Simulation summary

| crystal | space group | case | theory | remark | result |
|---|---|---|---|---|---|
| LaLiCu2Ni2 | P-3m1 | - | r2SCAN | - | electronic density of states near the Fermi level (within about 0.2 eV) 0.526 states/eV per atom |
| Ru₂PdSi₂ | P4/mbm | - | GAM | - | electronic density of states near the Fermi level (within about 0.2 eV) 0.568 states/eV per atom |
| ScTiP₂ | R-3m | - | N12 | - | electronic density of states near the Fermi level (within about 0.2 eV) 0.491 states/eV per atom; avg. Fermi velocity vF 4.444 10⁵ m/s |
| W₂Ir₃Co₃ | P-6m2 | - | PBEsol | - | electronic density of states near the Fermi level (within about 0.2 eV) 0.699 states/eV per atom; electron spin polarization in an energy window around EF 9.45 %; maximum site-projected spin moment 0.525 μB |
| WIr₂Ni | I4/mmm | - | LDA | - | electronic density of states near the Fermi level (within about 0.2 eV) 0.870 states/eV per atom; avg. Fermi velocity vF 3.651 10⁵ m/s |
| Bi₃AlO | Pm-3m | - | PBEsol | - | electronic density of states near the Fermi level (within about 0.2 eV) 0.642 states/eV per atom |
| B11 TiAg | P4/nmm | +2.4% uniaxial strain along [110], other dimensions held | PBEsol | - | electronic density of states near the Fermi level (within about 0.2 eV) 0.436 states/eV per atom; avg. Fermi velocity vF 4.014 10⁵ m/s; strain energy per atom 4.648 meV per atom; applied uniaxial stress (σ > 0 for tension) 3.616 GPa |
| CdBiP | C2 | - | r2SCAN | - | electronic density of states near the Fermi level (within about 0.2 eV) 0.026 states/eV per atom |
| BaMnN3 | Cmcm | - | PBEsol | doubtful: the average over energy may be far from the value at the Fermi level itself, and can even change the other way | electronic density of states near the Fermi level (within about 0.2 eV) 0.454 states/eV per atom |
| ZrPtGe₂ | P4/nmm | - | PBEsol | - | electronic density of states near the Fermi level (within about 0.2 eV) 0.484 states/eV per atom |
| LaPdSn | P-62m | (10-10) surface, 13.1 Å film | HSE06 | - | electronic density of states near the Fermi level (within about 0.2 eV) 0.404 states/eV per atom |
| SrWF6 | Fm-3m | started as I4/m | BEEF-vdW | doubtful: the average over energy may be far from the value at the Fermi level itself, and can even change the other way | electronic density of states near the Fermi level (within about 0.2 eV) 1.984 states/eV per atom |